Calculated properties

At the r2SCAN with HSE06 band edges level, F incorporated on the O sublattice (F_O) in monoclinic BaSn2O3 (space group C2/c) (4e Wyckoff site, (x, y, z) = (0, 0.63, 0.25)) shows a ZPL energy for hole capture by the -1 charge state of 1.01 eV and a relaxation energy for hole capture in charge state -1 of 0.76 eV.
According to DFT-PBEsol, trigonal SrAu2AgAl2 (space group P-3m1) has a lowest optical-branch frequency at the BZ center (negative for an imaginary mode) of 65.06 1/cm, a ρph(300 K) in the ab plane of 8.444 micro-ohm cm, an e-ph resistivity at room temperature (I ∥ c) of 117.2 micro-ohm cm, an electron-phonon coupling constant λ of 0.359 and a mean free path le of conduction electrons at room temperature of 14.27 nm.
According to DFT-r2SCAN, tetragonal LuMn2GaGe (space group I4mm) has a maximum atomic magnetic moment μ_max of 3.49 μ_B, a μ0M of 0.00 T, a magnitude of the spin polarization at the Fermi level of 0.00 % and an energy by which FM order is favored over the best competing order of -109.4 meV per magnetic atom.
At the r2SCAN+rVV10 level, triclinic RbCuAuCl6 (space group P1) shows a heat of formation of -0.97 eV/atom.
According to DFT-r2SCAN, orthorhombic Nb7B4C4 (space group Immm) has a superconducting gap Δ of 0.079 meV, a relative spread of the superconducting gap of 240 %, a superconducting London penetration depth of 61 nm, a superconducting coherence length of 1100 nm, an electronic specific heat coefficient γ including electron-phonon enhancement of 9.5 mJ/(K² mol of formula units) and a total DOS at the Fermi level (both spins) of 0.19 per eV per atom.
At the r2SCAN+rVV10 level, rhombohedral CeAg3I8 (space group R-3m) shows an electric field gradient Vzz at Ag of -2.84 ×10²¹ V/m² and a silver electric field gradient (EFG) asymmetry parameter of 0.06.
At the DFT-r2SCAN level, a neutral Cs vacancy (V_Cs) (13-fold site) in rhombohedral ordered Cs1.5Na1.5As (space group R-3m) (32-atom supercell) shows a total spin magnetic moment of the cell of 1 μ_B and a maximum local spin moment of 0.141 μ_B.
According to a symmetry test for piezoelectricity, α-MnMoO4 has a highest piezoelectric coupling k² for thickness-longitudinal vibration of 0.0 %, a largest d33 over all crystal orientations of 0.0 pC/N, a magnitude of the longitudinal piezoelectric coefficient d33 along c of 0.0 pC/N, a highest longitudinal piezoelectric stress constant of 0.00 C/m², a maximum effective transverse piezoelectric coefficient e31,f of 0.00 C/m² and a maximum piezoelectric voltage constant g33 of 0.0 mV m/N.